According to r²SCAN, harmonic, at constant volume, 6H-Ba3O9Sb2Zn has a harmonic heat capacity at 298 K by r2SCAN of 306 J/(mol K).
According to r²SCAN+rVV10, harmonic, at constant volume, Ag2HgSnTe4 (I-4) has a harmonic heat capacity at 298 K by r2SCAN of 195.2 J/(mol K).
According to r²SCAN, harmonic, at constant volume, CaGa2O7Sb2 (R32) has a harmonic heat capacity at 298 K by r2SCAN of 233 J/(mol K).
At the r²SCAN, harmonic, at constant volume level, Ca2O8Ti3 (C2/m) shows a harmonic heat capacity at 298 K by r2SCAN of 244 J/(mol K).